| Compound | Symmetry | Theory | Remark | Result |
|---|---|---|---|---|
| Sr2SnTiO6 | P4mm | SevenNet-l3i5 (machine-learned potential) | - | volume of the conventional unit cell 132.1 Å³; number of atoms in the cell 10 |
| Nb5N6 | P6_3/mcm | DFT-PBE | - | cell volume V (Z = 2) 244.6 Å³; volume per atom 11.12 Å³ |
| Zn6GeO8 | Fm-3m | rigid-ion Morse (force field) | - | unit cell volume (Z = 4) 582.1 Å³ |
| monoclinic FeAsO4 | - | r²SCAN+rVV10 | - | cell volume 295.7 Å³; number of formula units Z 4 |
| ScInO3 | Pmn2_1 | hybrid DFT (HSE06) | - | volume of the conventional unit cell (20 atoms) 221.3 Å³ |
| LiLaPd | P-62m | DFT (r2SCAN) | - | unit-cell volume 202.9 Å³; number of formula units Z 3 |
| Na4Y2ScInTe8 | C2/m | DFT-PBEsol | - | volume of the unit cell 953.0 Å³; number of atoms in the cell 32 |
| NiCo2HfO6 | R3 | MACE-MPA-0 (machine-learned potential) | - | unit cell volume (hexagonal axes) 316.1 Å³; number of atoms in the cell 30 |
| SnSi2O6 | C2 | DFT-PBEsol | - | unit cell volume (18 atoms) 254.7 Å³ |
| Ga3BN3P | P3m1 | DFT-PBEsol | - | unit cell volume (8 atoms) 92.29 Å³ |
| zavaritskite (BiOF) | P4/nmm | r²SCAN+rVV10 | - | conventional cell volume (6 atoms) 85.74 Å³ |
| SbSeI | P6_3mc | DFT (LDA) | - | cell volume V 183.7 Å³; number of atoms in the cell 6; volume per atom 30.62 Å³ |
| LuVO3 perovskite | - | DFT (r2SCAN) | - | cell volume 217.7 Å³; number of formula units Z 4 |
| gersdorffite-P213 (NiAsS) | - | DFT-PBEsol | - | volume of the conventional unit cell (Z = 4) 176.7 Å³ |
| CsCl-type TiRu | - | OFR2 | - | volume of the unit cell 28.50 Å³; number of atoms in the cell 2; volume per atom 14.25 Å³ |
| MgTi4Co5 | P4/mmm | DFT (r2SCAN) | doubtful | unit-cell volume 134.6 Å³; number of formula units Z 1; volume per atom 13.46 Å³ |